DFT results

| Formula | Space group | System | Theory | Remark | Result |
|---|---|---|---|---|---|
| ScFeB4 | No. 55 | C_{i} | r²SCAN | with the framework broken | binding energy (BE) of one additional C atom -3.97 eV |
| Ba2Pd5Au12 | R-3m | interstitial C | r²SCAN | - | binding energy (BE) of one additional C atom -2.65 eV; volume change on inserting one C atom 12.1 Å³; M_tot(host cell + one C atom) − M_tot(host cell) 0.00 Bohr magnetons |
| Co24Pt5 | No. 217 | C_{i} | r²SCAN | - | binding energy (BE) of one additional C atom -1.15 eV; volume change on inserting one C atom 4.2 Å³; M_tot(host cell + one C atom) − M_tot(host cell) -1.21 Bohr magnetons |